According to r²SCAN+rVV10, amorphous Sb₅₈Se₄₂ (remark: a learned potential made the glass) has a density (d) of 5.621 g/cm^3, an elastic modulus of 25.342 GPa, an average atomic coordination of 2.753, an average bond distance of 2.747 Å and a formation energy E_f of -0.079 eV atom⁻¹.
At the r2SCAN level, rhombohedral copper magnesium scandium sulfide (CuMgScS₃) (space group R3m) shows a theoretical density of 3.48 g/cm^3, an energy above the lowest-energy combination of other phases of 50 meV atom⁻¹ and an energy of cohesion of 4.59 eV atom⁻¹.
According to r²SCAN+rVV10, amorphous Ta91Nb9 oxide (remark: a learned potential made the glass) has a density (d) of 7.137 g/cm^3, an elastic modulus of 93.572 GPa, an average cation coordination number of 5.673, an average bond distance of 1.957 Å and a formation energy E_f of -3.006 eV atom⁻¹.
According to r²SCAN+rVV10, orthorhombic indium aluminum tin oxide (InAlSnO₄) (space group Pnma) has a theoretical density of 5.55 g/cm^3, an energy above the lowest-energy combination of other phases of 220 meV atom⁻¹, an energy of cohesion of 5.12 eV atom⁻¹ and a density of states at the Fermi level of 0.02 per eV per atom.
According to r²SCAN+rVV10, tetragonal EuMnBi₂ intermetallic (space group I4/mmm) has a theoretical density of 9.18 g/cm^3.
According to r2SCAN, rhombohedral Ba₄Cd₃Sn intermetallic (space group R-3m) has a theoretical density of 5.45 g/cm^3, an energy above the lowest-energy combination of other phases of 53 meV atom⁻¹ and a density of states at the Fermi level of 0.68 per eV per atom.
At the r²SCAN+rVV10 level, amorphous Si52Ge33Sr15 oxide (remark: a learned potential made the glass) shows a density (d) of 3.179 g/cm^3, an elastic modulus of 59.546 GPa, an average cation coordination number of 4.476, an average bond distance of 1.890 Å and a formation energy E_f of -2.600 eV atom⁻¹.
When GaTe (monoclinic, C2/m) is measured, the density is 5.44 g/cm³. According to r2SCAN, hexagonal gallium telluride (space group P6₃/mmc) has a theoretical density of 5.13 g/cm^3 and an energy of cohesion of 2.99 eV atom⁻¹.
At the r²SCAN+rVV10 level, amorphous Ti67Si33 oxide (remark: a learned potential made the glass) shows a density (d) of 3.297 g/cm^3, an elastic modulus of 86.689 GPa, an average cation coordination number of 4.850, an average bond distance of 1.828 Å and a formation energy E_f of -3.157 eV atom⁻¹.
According to r2SCAN, hexagonal scandium ruthenium germanide (ScRu₃Ge) (space group P-6) has a theoretical density of 9.05 g/cm^3, an energy above the lowest-energy combination of other phases of 115 meV atom⁻¹, an energy of cohesion of 5.75 eV atom⁻¹ and a density of states at the Fermi level of 0.55 per eV per atom.
According to r²SCAN+rVV10, orthorhombic potassium silver tantalum sulfide (K₂AgTaS₄) (space group Fddd) has a theoretical density of 3.81 g/cm^3.
At the r²SCAN+U+rVV10 level, YBiCoO6 (space group Pna21) shows a theoretical density of 7.15 g/cm^3 and an energy above the lowest-energy combination of other phases of 112 meV atom⁻¹.